{"compound": "Ta4Cu3", "space_group": "P6/mmm", "method": "PET-OMAD-S (machine-learned potential)", "unit cell volume (7 atoms) [Å³]": 104.2, "volume per atom [Å³]": 14.88}
{"compound": "Pt5Ge", "space_group": "C2/m", "method": "DFT-HSE06", "unit cell volume [Å³]": 182.6, "number of formula units Z": 2}
{"compound": "Cu3CS4", "space_group": "I-42m", "method": "PET-MAD-S 1.6 (machine-learned potential)", "unit cell volume (Z = 2) [Å³]": 245.1}
{"compound": "LaNiC2", "space_group": "Amm2", "method": "DFT-r2SCAN", "unit cell volume [Å³]": 111.2, "number of formula units Z": 2}
{"compound": "Li8LuScTi4Te13", "space_group": "P3m1", "method": "DFT-r2SCAN", "unit cell volume (27 atoms) [Å³]": 671.0}
{"compound": "ScTi2Al4", "space_group": "I4/mmm", "method": "r²SCAN+rVV10", "unit cell volume [Å³]": 243.0, "number of atoms in the cell": 14}
{"compound": "Fe5Co2Pd", "space_group": "I-4m2", "method": "EAM (force field)", "unit cell volume [Å³]": 189.5, "number of formula units Z": 2}
{"compound": "ScMgAu4Zn2", "space_group": "R-3m", "method": "DFT-r2SCAN", "unit cell volume (hexagonal axes, 24 atoms) [Å³]": 406.8}
{"compound": "YCmCl6", "space_group": "C2", "method": "r²SCAN+rVV10", "unit cell volume (16 atoms) [Å³]": 493.6}
{"compound": "MgSnN2", "space_group": "Cm", "method": "DFT-PBEsol", "unit cell volume [Å³]": 223.8, "number of formula units Z": 4}
{"compound": "Nb2MnFe3", "space_group": "P63/mmc", "method": "DFT-r2SCAN", "unit cell volume (12 atoms) [Å³]": 165.0}
{"compound": "Ge2SeSO6", "space_group": "Pm", "method": "SevenNet-l3i5 (machine-learned potential)", "remark": "doubtful: it relaxed to a cell whose proportions differ from the given one's by over 8%", "unit cell volume (Z = 1) [Å³]": 196.3, "volume per atom [Å³]": 19.63}